When FrKHfO₃ [Cmcm] is calculated with DFT-r2SCAN, the energy separation ΔE to the next valence band is 0.09 eV.
We ran DFT-r2SCAN on SrCaOTe [P4/nmm] and found that its average electron effective mass is 0.35 mₑ.
We ran r²SCAN+rVV10 on tetragonal CuInSe₂(101) with an orthorhombic Ag₃PSe₄(010) overlayer and found that its interface separation energy is 0.324 J m-2, its shortest nearest-neighbour distance across the interface is 2.35 Å and its potential step due to the interface dipole is -0.156 eV.
When Mg₃V₂O₈ [Cmce] (+1% isotropic strain within the (001) plane) is calculated with DFT-PBEsol, the volume is 11.2 Å^3/atom.
We ran r²SCAN with HSE06 band edges on Nb incorporated on the Ti sublattice in TiGe₂O₆ [C2/c] (remark: further charges may be stable) and found that its ZPL energy for hole capture by the 0 charge state is 4.30 eV, its reorganization energy for hole capture by the q = 0 defect is 0.84 eV, its mean phonon energy ħω for hole capture at q = 0 is 81 meV, its lower bound on the electron–phonon coupling strength (Huang–Rhys S) for hole capture at defect charge 0 is 10.5, its classical activation barrier to radiationless hole capture at a centre of charge 0 is 3.54 eV and its peak photon energy emitted if hole capture by the 0 charge state is radiative is 3.46 eV.
When Na₃P [Pm3̄m] is calculated with optB88-vdW, the average electron effective mass is 0.18 mₑ.
We ran DFT-r2SCAN on La2PtCu4Ge3 [P-4m2] and found that its absorption cross section per unit volume of a small sphere in water from 400 to 700 nm is 20 μm²/μm³ and its absorption cross section per unit volume of a small sphere in water from 700 to 1350 nm is 5.3 μm²/μm³.
We ran r²SCAN+rVV10 on TlCu3In7Te12I [R3] and found that its net magnetic moment μ is 0.00 Bohr magnetons per atom.